According to r2SCAN+rVV10, TmCu2Ge2 in I4/mmm, #139 (remark: 4f moments left out) has a magnetic moment of 0.00 μB/formula unit.
According to r2SCAN, SrVMnP<sub>2</sub> in I-4m2 has a magnetic moment per formula unit of 2.0 μB.
At the r2SCAN level, BaSrPt2O6 in P31m shows a total spin moment of 0.00 μB/formula unit.
At the PBEsol+SOC level, MnCoIn in I4mm (remark: another spin order may be lower) shows a total magnetic moment per formula unit of 4.87 μB.
According to r2SCAN, NbMn<sub>2</sub> Laves phase has a net moment per formula unit of 0.00 μB.
According to r2SCAN+U, NiPtO<sub>3</sub> in R3c has a net moment of 0.00 μB/formula unit.
At the r2SCAN level, V2S2O11 in C2/c shows a total spin moment of 0.00 μB per formula unit.
According to r2SCAN, dicobalt germanide in Pnma has a magnetic moment per formula unit of 1.70 μB.
At the r2SCAN+rVV10 level, AcAuBi<sub>2</sub> in P4/nmm shows a total spin moment per formula unit of 0.00 μB.
At the r2SCAN level, Fe<sub>5</sub>Sb<sub>4</sub> in I4/m shows a net magnetic moment of 12.12 μB per formula unit.
At the r2SCAN level, Ba<sub>6</sub>SrBr<sub>14</sub> in R-3 shows a total magnetic moment of 0.00 μB/formula unit.
According to r2SCAN+D4, NbSBr in R3m has a magnetic moment of 0.00 μB/formula unit.
According to r2SCAN+rVV10, Sc<sub>3</sub>RhS<sub>6</sub> in Fdd2 has a total spin moment of 0.00 μB per formula unit.
According to HSE06, TlCuSe in P4/nmm has a total spin moment of 0.00 μB/formula unit.
At the PBEsol+SOC level, MgDyAlPb<sub>2</sub> in P3m1 (remark: another spin order may be lower) shows a magnetic moment of 4.52 μB per formula unit.
At the r2SCAN+rVV10 level, B4O5F2 in P1 shows a magnetic moment of 0.00 μB per formula unit.
According to r2SCAN, cadmium zirconate in Pnma has a net moment of 0.00 μB/formula unit.
At the r2SCAN+rVV10 level, Cu<sub>2</sub>CdTiSe<sub>4</sub> in P-42m shows a total magnetic moment per formula unit of 0.00 μB.
At the r2SCAN level, CuRuF<sub>6</sub> in P-1 shows a total magnetic moment per formula unit of 3.00 μB.
At the r2SCAN level, CsKPbTiO<sub>4</sub> in R3 shows a total magnetic moment of 0.00 μB/formula unit.
At the revPBE level, rhodochrosite (MnCO3) in R-3c shows a total spin moment of 0.00 μB per formula unit.
According to vdW-DF2, U2O2Te in I4/mmm has a net moment per formula unit of 5.97 μB.
According to HSE06+D3, Ca<sub>2</sub>In(OH)S<sub>3</sub> in R-3m has a net moment of 0.00 μB/formula unit.
At the r2SCAN level, Ta2NbC2 in R-3m shows a total spin moment of 0.00 μB per formula unit.